WTiZrSnS8 (P-1) / DFT-PBEsol / volume of the unit cell: 254.3 Å³ / number of atoms in the cell: 12
CrLaP₃ (P6₃/mmc, hexagonal) / DFT-PBE / volume of the unit cell (10 atoms): 176.8 Å³
Co₂Si (P6̄2m, hexagonal) / DFT-r2SCAN / volume of the unit cell (Z = 3): 99.53 Å³
K₂Rb₃CsSb₂ (P3m1, trigonal) / r2SCAN+rVV10 / volume of the unit cell: 372.6 Å³ / number of formula units Z: 1
Zn₃Mg₂S₃Te₂ (R3m, rhombohedral) / AM05 / volume of the unit cell (hexagonal axes): 742.1 Å³ / number of atoms in the cell: 30
TiKPSe₅ (C2/m, monoclinic) / r2SCAN+rVV10 / volume of the unit cell (Z = 4): 881.0 Å³
BiBaBS₄ (C2/m, monoclinic) / DFT-HSE06 / volume of the unit cell: 721.6 Å³ / number of atoms in the cell: 28 / volume per atom: 25.77 Å³
half-Heusler IrZrAs (F4̄3m, cubic) / DFT-PBEsol / volume of the unit cell: 225.9 Å³ / number of atoms in the cell: 12
C₁₈H₁₂CuS₁₂ (P1̄, triclinic) / r2SCAN+rVV10 / volume of the unit cell (Z = 1): 532.5 Å³
TiHf₇C₅ (Cm, monoclinic) / SevenNet-l3i5 (machine-learned potential) / volume of the unit cell (Z = 2): 393.6 Å³ / volume per atom: 15.14 Å³
KLi₂O₃H₃ (P2₁/m, monoclinic) / r2SCAN+rVV10 / volume of the unit cell (Z = 2): 165.4 Å³
Ba₂NH (P3̄m1, trigonal) / HISS+SOC / volume of the unit cell (Z = 1): 91.61 Å³
HgMgBr₂ (P3̄m1, trigonal) / r2SCAN+rVV10 / volume of the unit cell: 115.8 Å³ / number of atoms in the cell: 4
SnO (Pmn2₁, orthorhombic) / rev-vdW-DF2 / volume of the unit cell: 76.17 Å³ / number of atoms in the cell: 4
AlKSi (P6₃/mmc, hexagonal) / r2SCAN+rVV10 / volume of the unit cell (6 atoms): 167.6 Å³ / volume per atom: 27.94 Å³
CaSrBa₂S₄ (Cmmm, orthorhombic) / DFT-HSE06 / volume of the unit cell: 470.5 Å³ / number of formula units Z: 2 / volume per atom: 29.41 Å³